## AuCrS3Sn (space group Cmcm, no. 63)
r2SCAN results
energy above the convex hull: 78 meV/atom
cohesive energy: 3.76 eV/atom
mass per unit volume: 6.19 g/cm3
formation energy with SOC: -0.583 eV/atom

## NiSnY (space group Pnma, no. 62)
r2SCAN results
mean Bader effective charge QB of Y: 1.64 e
mean Bader effective charge QB of Ni: -0.88 e
mean Bader effective charge QB of Sn: -0.76 e

## Cl4La8P3Si (space group R-3m, no. 166)
r²SCAN+rVV10 results
maximum ρλ over the transport axes: 33.3 ×10⁻¹⁶ Ω m²

## FeSiY (space group Pnma, no. 62)
PBEsol results
bulk modulus B0: 106 GPa

## GdY2Mg3Pd2Ag (space group Amm2)
r2SCAN results
plasma frequency: 2.62 eV
Fermi velocity vF (rms): 2.89 ×10⁵ m/s
electrical resistivity times electron MFP: 22.5 ×10⁻¹⁶ Ω m²
lowest Drude plasma frequency: 2.12 eV
Drude plasma energy (maximum over directions): 3.31 eV
product of bulk resistivity and mean free path (ρ0λ) along the optimal axis: 14.8 ×10⁻¹⁶ Ω m²

## CsFHfSe2 (space group P21/m, no. 11)
r²SCAN+rVV10 results
average electron effective mass: 0.73 mₑ

## Br2KRb (space group R-3m, no. 166)
HSE06 results
computed direct band gap: 5.430 eV

## Br2Li5N (space group Immm, no. 71), holes
r²SCAN + SOC results
remark: The holes are so heavy that they may hop rather than move in bands, which the calculation assumes
Seebeck coefficient α for a doping density of 1e+18/cm³ at 300 K: 803 uV/K
Seebeck coefficient α for a doping density of 1e+19/cm³ at 300 K: 604 uV/K
Seebeck coefficient α for a doping density of 1e+20/cm³ at 300 K: 406 uV/K
Seebeck coefficient α for a doping density of 1e+21/cm³ at 300 K: 207 uV/K

## lead diselenide (PbSe2) (space group I4/mcm, no. 140), uniaxial ε_[100] = +1.5%, ε⊥ = 0
PBEsol results
remark: without LO-TO splitting
top zone-centre optical mode: 256 cm⁻¹

## F6PuTi (space group P-1, no. 2)
r²SCAN+U results
electric field gradient Vzz at Ti: 7.20 ×10²¹ V/m²
η of the EFG at Ti: 0.35
magnitude of CQ(Ti): 43.0 MHz
frequency of the uppermost Ti NQR line: 9.09 MHz

## MgAu2Zn (space group P4/mmm)
r2SCAN results
remark: doubtful
Fermi velocity averaged over the Fermi surface: 13.58 10⁵ m/s

## Ir2LaNiSc2Sn3 (space group Amm2, no. 38), 193Ir Mössbauer resonance
r2SCAN results
isomer shift (IS) at the Ir site relative to Ir metal: 0.80 mm/s

## B8Ni8Sr3 (space group C2/m, no. 12)
r2SCAN results
bulk modulus B0: 108 GPa

## alpha-ScO(OH) (space group Pnma)
r2SCAN results
energy above the convex hull: 0.0 meV/atom
cohesive energy: 5.83 eV/atom
mass per unit volume: 3.27 g/cm3
experiment: ScO(OH) (orthorhombic, Cmcm): density = 3020 kg/m³

## HfS2Se2Sn (space group P3m1, no. 156), point defect Br_{Se} (site 2 of 4), 1 out of 16
rVV10 results
ΔE_sub: -0.79 eV

## Ag6F12V (space group R-3, no. 148), (11-20)-oriented surface, top layer Ag, then F and AgF
r2SCAN results
specific surface energy: 0.30 J/m²

## NaP2RbZn2 (space group P-3m1, no. 164), point defect C_{P}
HSE06 results
E(-/0) - E_VBM: 0.40 eV
E_CBM - E(-/0): 1.21 eV

## BrNRa2 (space group R-3m, no. 166)
HSE06 results
computed band gap: 1.54 eV

## C2CoMgO6 (space group R-3, no. 148), temperature: 300
Boltzmann equation in r²SCAN+U results
remark: without scattering by spins
isotropically averaged lattice contribution to the thermal conductivity at 300 K (DFT+U, r2SCAN functional): 10.6 W m-1 K-1
κ_lat along the lowest-conductivity axis (T = 300 K, BTE, r²SCAN+U): 9.75 W m-1 K-1
ratio of κph along the most conductive direction to that along the least conductive (300 K, Boltzmann equation, r²SCAN+U): 1.13

## N3SiTi4 (space group P63/mmc, no. 194), (10-10)-oriented surface
r2SCAN results
specific surface energy: 1.65 J/m²

## Ni3Pt2Ta2 (space group C2/m, no. 12)
r2SCAN results
average QTAIM atomic volume of Ta: 12.4 Å^3
average QTAIM atomic volume of Ni: 11.8 Å^3
average QTAIM atomic volume of Pt: 18.2 Å^3

## Nd3Pt4 (space group R-3, no. 148)
r2SCAN results
elastic tensor component C11: 140 GPa
elastic tensor component C12: 89.5 GPa
elastic tensor component C13: 90.8 GPa
elastic tensor component C33: 171 GPa
elastic tensor component C44: 31.7 GPa
elastic tensor component C14: 0.2 GPa

## MoMnAs (space group P4/nmm), -1.5% uniaxial strain along [100]
r2SCAN results
D(E) averaged from about 0.4 eV below to about 0.4 eV above EF: 0.563 states/eV per atom
highest spin magnetic moment among all atomic sites: 3.559 μB

## GeS4Si (space group I-4, no. 82)
HSE12s results
computed band gap: 3.78 eV

## O6TaTiV (space group P42nm, no. 102), temperature: 300
Boltzmann equation in PET-OMat, on a structure that the potential relaxed and DFT didn't results
mean LTC at 300 K (phonon Boltzmann equation, machine-learned force field): 2.62 W m-1 K-1
highest principal lattice thermal conductivity at 300 K from the Peierls–Boltzmann equation with a machine-learned force field: 3.01 W m-1 K-1
κL along the lowest-κ direction at 300 K (MLIP, BTE): 2.43 W m-1 K-1
lattice thermal conductivity anisotropy ratio κ_max/κ_min at 300 K (BTE, machine-learned potential): 1.24
Tr(κL)/3 of the isotope-pure crystal at 300 K from the phonon Boltzmann equation with an ML interatomic potential: 2.63 W m-1 K-1
avg. phonon linewidth/frequency (300 K, BTE, ML potential): 7.19 %

## sodium zinc phosphate (NaZnPO4) (space group P21/c, no. 14), point defect Zn_{Na}
HSE06 results
E(0/+) - E_VBM: 4.92 eV
E_CBM - E(0/+): 0.94 eV
E(-/0) - E_VBM: 4.95 eV
E_CBM - E(-/0): 0.92 eV

## Ge3HfPt3Sc2 (space group Amm2, no. 38)
r2SCAN results
closest Pt–Ge contact distance: 2.51 Å
closest Hf–Ge contact distance: 2.80 Å
closest Sc–Ge contact distance: 2.81 Å

## CeCs2O4Zn (space group I-4, no. 82)
r2SCAN results
electric field gradient Vzz at O: 2.91 ×10²¹ V/m²
η of the EFG at O: 0.88
magnitude of CQ(O): 1.80 MHz
frequency of the uppermost O NQR line: 0.487 MHz

## As2Ba2Ir2N (space group P-1, no. 2)
r2SCAN results
5p orbital population per Ba atom (occupied states): 5.9
centre of gravity of the occupied Ba 5p states with respect to the Fermi energy: -13.86 eV
5d orbital population per Ir atom (occupied states): 7.8
centre of gravity of the occupied Ir 5d states with respect to the Fermi energy: -3.53 eV
4s orbital population per As atom (occupied states): 1.7
centre of gravity of the occupied As 4s states with respect to the Fermi energy: -11.66 eV

## BaYNiSe3 (space group Cmcm)
HSE06 results
computed band gap: 1.04 eV

## As2TeSe2 (space group R3m)
r2SCAN results
volume per atom: 25.7 A^3/atom

## CrN3VZr (space group P3m1, no. 156), +1.5% biaxial strain in (0001), no Poisson relaxation
PBEsol+DMFT results
largest long-lived d-shell local moment in the paramagnetic state: 2.523 μB
largest instantaneous d-shell moment m_inst: 2.828 μB